Calculations on Co₇Si₆Ti₄ in Im-3m (temperature: 300) with self-consistent phonons (a learned potential corrected by r2SCAN, on DFT's structure as the potential relaxed it when warm) yield a static frequency of the softest supercell mode at 300 K from SCPH with an r2SCAN-corrected MLIP of 87 1/cm, a lowest static phonon frequency among unit-cell-doubling modes at 300 K from SCPH using an r²SCAN-corrected interatomic potential of 87 1/cm, a static SCPH frequency of the lowest zone-center optical mode at 300 K using an r2SCAN-corrected MLIP of 96 1/cm, a degree of anharmonicity at 300 K with zero-point vibrations included (SCPH, ML potential corrected to r2SCAN) of 0.16, a V(300 K) from SCPH with an ML potential corrected to r²SCAN of 12.19 Å3/atom and a SCPH lattice vibrational free energy at 300 K (r2SCAN-corrected machine-learned force field) of 21.9 meV per atom.